DFT results

Calculations on Y2MgPt4Al3 (P-4m2) with r2SCAN yield a shear modulus of 36.1 GPa, a Young's modulus of 99.1 GPa, a Poisson ratio of 0.37, a density of 9.53 g/cm³, a hydrostatic bulk modulus of 131 GPa and a universal anisotropy index of 0.92.
Calculations on Be on B's site next to S on N's site in BN (F-43m) with r2SCAN yield a binding energy (positive if they attract) (Be_B(-1) + S_N(+1) → Be_B–S_N(0)) of 0.74 eV.
As measured, FeB (Pnma) has a density of 6.75 g/cm³. Calculations on FeB (Cmcm) with r2SCAN yield a density of 6.87 g/cm³, an energy above competing phases of -51 meV/atom, a cohesive energy of 5.69 eV/atom and a states at Fermi level of 0.46 per eV per atom.
Calculations on C4H9CuNO3 (P21/c) with r2SCAN+rVV10 yield a nearest neighbours (N–H) of 1.02 Å, a nearest neighbours (H–C) of 1.09 Å, a nearest neighbours (C–O) of 1.24 Å and a nearest neighbours (Cu–O) of 1.94 Å.